Calculated properties

cubic SrNbO<sub>3</sub>, (2 1 1) face by r²SCAN → surface energy σ 1.48 J/m²
cubic double perovskite BiKRb₂F₆, conduction electrons by r²SCAN+SOC (remark: The electrons are so heavy that they may hop rather than move in bands, which the calculation assumes) → Seebeck coefficient at 600 K and a carrier concentration of 1e+18 cm⁻³ -794 μV K⁻¹, Seebeck coefficient at 600 K and a carrier concentration of 1e+19 cm⁻³ -595 μV K⁻¹, Seebeck coefficient at 600 K and a carrier concentration of 1e+20 cm⁻³ -396 μV K⁻¹, Seebeck coefficient at 600 K and a carrier concentration of 1e+21 cm⁻³ -191 μV K⁻¹
CaMn<sub>5</sub>Cl<sub>12</sub> (C2/m) by HSE → theoretical bandgap 4.77 eV
BaAu (P6<sub>3</sub>/mmc) by HSE → D(E) averaged from about 0.4 eV below to about 0.4 eV above E<sub>F</sub> 0.600 states/eV per atom, shear modulus (VRH average) 6.78 GPa, Young's modulus (Voigt–Reuss–Hill average) 18.13 GPa, C<sub>11</sub> 44.48 GPa, C<sub>12</sub> 27.19 GPa, C<sub>13</sub> 7.82 GPa
MgSiO<sub>3</sub> (Pbcn), evaluated at temperature T = 600 K by r²SCAN → frequency at 50% cumulative lattice thermal conductivity for 100 nm grains 137 cm^-1, frequency at 90% cumulative lattice thermal conductivity for 100 nm grains 504 cm^-1
β-(Al<sub>0.75</sub>Ga<sub>0.25</sub>)<sub>2</sub>O<sub>3</sub>/β-Ga<sub>2</sub>O<sub>3</sub> heterojunction, coherently strained to (010)-oriented β-AlGaO<sub>3</sub> by a dielectric-dependent hybrid+SOC → CBO (second layer − the first layer) -1.549 eV, theoretical band gap of the first layer 6.927 eV, theoretical band gap of the second layer 5.234 eV
MgCo<sub>3</sub>Ga<sub>2</sub> (P4/mmm) by r²SCAN → Mg-site V<sub>zz</sub> 0.36 ×10²¹ V/m², η of the EFG at Mg 0.70, unsigned quadrupole coupling constant (QCC) of Mg 1.76 MHz, position of the highest-frequency peak in the magnesium NQR spectrum 0.488 MHz, Ga-site V<sub>zz</sub> 0.97 ×10²¹ V/m², η of the EFG at Ga 0.15
Sc2Mg2PdPt2Zn (P-4m2) by r²SCAN → ħω_p 5.46 eV, √⟨v_F²⟩ 6.21 ×10⁵ m/s, ρ<sub>0</sub> × λ 10.8 ×10⁻¹⁶ Ω m², smallest principal plasma frequency 5.42 eV, maximum plasma energy ħω_p 5.53 eV, ρλ product along the best axis 10.4 ×10⁻¹⁶ Ω m²
PbCu<sub>2</sub>(SeO<sub>3</sub>)<sub>3</sub> (P-1) by r²SCAN → formation enthalpy -0.90 eV per atom
Sr<sub>2</sub>Sc<sub>2</sub>Bi<sub>2</sub>S (I4/mmm) by r²SCAN+rVV10 (remark: metallic, and in good metals electrons carry most of the heat) → Pugh's ductility index (B/G) 2.00, longitudinal wave velocity 3.78 km/s, sound velocity v<sub>T</sub> (shear mode) 2.07 km/s, average sound velocity 2.31 km/s, Debye temperature T<sub>D</sub> 223 K, minimal lattice thermal conductivity (k<sub>min</sub>) 0.46 W/m-K
Ni<sub>2</sub>ScAsO<sub>6</sub> (R3) by r²SCAN+U → formation enthalpy -2.00 eV per atom
AuO (Pbcn) by r²SCAN → volume 14.8 Å^3/atom
PbS(111) (Fm-3m) covered by BaTe(100) (Fm-3m) by r²SCAN+rVV10 with HSE06 band edges → VBO (film − the substrate) -0.67 eV
Zn<sub>2</sub>P<sub>2</sub>S<sub>6</sub> (C2/m) by HSE → theoretical bandgap 3.19 eV [expt.: optical gap 3.4 eV]
chalcopyrite NaPN2 (I-42d), electrons by r²SCAN+SOC → (PF/τ)_max (300 K) 4.2 ×10¹⁰ W/(m K² s), (PF/τ)_max (600 K) 11 ×10¹⁰ W/(m K² s), (PF/τ)_max (900 K) 22 ×10¹⁰ W/(m K² s)
CdS(10-10) (P6<sub>3</sub>mc) covered by PbSb<sub>2</sub>O<sub>6</sub>(10-11) (P-31m) by r²SCAN+rVV10 with HSE06 band edges → VBO (film − the substrate) -0.490 eV, CBO (film − the substrate) 0.533 eV
AgRu2(P2O7)2 (P-1), at 600 K by r²SCAN → median MFP of heat-carrying phonons 1.4 nm, median group velocity of heat-carrying phonons 2.1 km/s, κ-weighted median phonon relaxation time 0.66 ps
KNiCr4S8 (C2/m) by r²SCAN → volume 18.1 Å^3/atom
Cs<sub>2</sub>V<sub>4</sub>O<sub>9</sub> (P4<sub>2</sub>/m), evaluated at temperature T = 600 K by r²SCAN+U → median group velocity of heat-carrying phonons along the direction of highest thermal conductivity 1.4 km/s, median relaxation time τ of the heat carriers in the direction of maximum thermal conductivity 0.60 ps
Cs2RbPdO2 (Pnnm) by r²SCAN+rVV10 → volume 26.6 Å^3/atom
Ca2GaVO6 (P21/c) by r²SCAN → mean phonon frequency ⟨ω⟩ for Ca atoms 207 cm^-1, mean phonon frequency ⟨ω⟩ for Ga atoms 227 cm^-1, mean phonon frequency ⟨ω⟩ for V atoms 312 cm^-1, mean phonon frequency ⟨ω⟩ for O atoms 419 cm^-1
ordered Ba<sub>0.5</sub>Sr<sub>0.5</sub>H<sub>2</sub> (P4/mmm) by r²SCAN shifted to the HSE06 gap → RI (long-wavelength limit) 1.81, electronic dielectric constant 3.29, index of refraction at 589 nm 1.89, long-wavelength refractive-index anisotropy 0.007, birefringence at 589 nm 0.006, energy at which direct absorption first reaches 1 per micrometre 3.06 eV
Ti<sub>2</sub>SnO<sub>6</sub> (Pbcn), (3 1 1) face by r²SCAN+U+rVV10 → VBM depth below vacuum 7.06 eV
KMgP<sub>3</sub>O<sub>9</sub> (P-6c2), V<sub>O</sub>, Wyckoff position 12l (0.07, 0.41, 0.12) by r²SCAN with HSE06 band edges (remark: further charges may be stable) → zero-phonon line energy E<sub>ZPL</sub> for capture of an electron by the defect with charge +1 5.30 eV, d<sub>FC</sub> (electron capture, initial charge state +1) 1.96 eV, average phonon energy ⟨ħω⟩ for electron trapping at a defect of charge +1 85 meV, lower limit of the Huang-Rhys parameter for electron capture at q = +1 23.0, classical ΔE<sub>b</sub> for nonradiative electron capture at charge +1 1.42 eV, vertical emission energy for radiative electron capture by the +1 state 3.34 eV